tetragonal Ba2Mg3In5 (space group P-4m2, tetragonal) was studied in r2SCAN meta-GGA, where its spectral extent of optical hyperbolicity equals 0.00 eV and its average interband ε₂ between 800 and 2500 nm equals 28. Within r²SCAN+rVV10, monoclinic La4AsSeS2 (space group P2/m, monoclinic) is found to have a spectral extent of optical hyperbolicity of 0.00 eV and an average interband ε₂ between 800 and 2500 nm of 7.3. hexagonal CaBi (space group P6_3/mmc, hexagonal) was studied in r²SCAN+rVV10, where its spectral extent of optical hyperbolicity equals 1.48 eV and its average interband ε₂ between 800 and 2500 nm equals 0.11. tetragonal V4WFe (space group P4/mmm, tetragonal) was studied in r2SCAN meta-GGA, where its spectral extent of optical hyperbolicity equals 0.00 eV and its average interband ε₂ between 800 and 2500 nm equals 53.